crystal; space group; system; theory; remark; result; measured
MgCrO4 (magnesium chromate(VI)); Cmcm, #63; -; LDA; doubtful: it includes the strain energy of another functional's geometry; formation energy -2.4 eV/atom; MgCrO4 (phase not stated): formation enthalpy -318.3 kcal/mol, or -2.3 eV/atom
Ga4La5; C2/m, #12; -; r2SCAN; -; "interband ε2 (3 eV) 8.5; interband ε2 (5 eV) 9.2"; -
C4H4Li2O6; C2221; -; HSE06; -; "electronic permittivity 2.31; refractive index 1.52; birefringence 0.091; reflectance below the gap 0.042; electronic polarisability 10.8 Å³ per formula unit"; -
C2H6N10O2; P-1; at 1.5 GPa; HLE16; doubtful; hole mass (harmonic mean over directions) 6.305 m_e; -
Bi2Ca2Ba2Se; I4/mmm, #139; -; r2SCAN shifted to the HSE06 gap+SOC; -; "refractive index at 589 nm (across c) 3.27; refractive index at 589 nm (along c) 3.84"; -
ilmenite cadmium metastannate; R-3, #148; at 600 K; r2SCAN; -; "cubic forces at classical thermal displacements percent of harmonic 21; four phonon percent of heat carrying phonons scattering 16; tunnelling percent of conductivity 10"; -
Cu2MgSnSe4 (copper magnesium tin selenide); P-42m, #111; -; r2SCAN+SOC; The undoped crystal's own electrons and holes change the coefficient by 10 μV/K or more up to 10²⁰ per cm³ at 300 K, up to 10²¹ at 600 K and up to 10²¹ at 900 K, and the second set's often at heavier doping and lower temperature too. Those values, of which some even have their sign reversed, hang on the overlap, and on giving electrons and holes the same relaxation time. r2SCAN can close a real gap. HSE06 gives these bands a gap of 0.40 eV; "undoped Seebeck coefficient (300 K) 7 μV/K; undoped Seebeck coefficient (600 K) -2 μV/K; undoped Seebeck coefficient (900 K) -11 μV/K"; -
BAs(001) with an In overlayer; -; -; r2SCAN; -; interface energy 0.320 J/m²; -